1. MgCdTe2 (Cm): DFT (PBEsol) unit cell volume 270.4 Å³, number of formula units Z 2, volume per atom 33.80 Å³
2. BaPtAs2 (Cmcm): HSE06 hybrid DFT unit cell volume 370.8 Å³, number of atoms in the cell 16
3. Pd2CuIn (P4/mmm): r2SCAN meta-GGA volume of the unit cell (4 atoms) 60.96 Å³
4. 3R-NbSe2 (R3m): rVV10 cell volume V (hexagonal axes, 9 atoms) 205.3 Å³
5. CaRh5Sb2 (Immm): r2SCAN meta-GGA cell volume (Z = 2) 292.2 Å³
6. AgLuTe2 (P-3m1): r2SCAN meta-GGA unit cell volume (4 atoms) 112.3 Å³
7. Cs2AuPBr6 (P4/mmm): r2SCAN+D3(BJ) unit cell volume 311.7 Å³, number of formula units Z 1, volume per atom 31.17 Å³
8. HfSe2 (Fddd): HSE06 hybrid DFT unit cell volume 1889 Å³, number of formula units Z 24, volume per atom 26.24 Å³
9. ScV2Ge (Cmcm): r2SCAN meta-GGA unit cell volume (Z = 4) 263.7 Å³
10. Heusler YCu2In: DFT-LDA cell volume 269.3 Å³, number of atoms in the cell 16
11. CaNi4O7 (C2/c): PBE+U unit cell volume 631.7 Å³, number of formula units Z 4
12. Na2Hf2As2O (I4/mmm): r2SCAN meta-GGA unit-cell volume (Z = 2) 283.1 Å³, volume per atom 20.22 Å³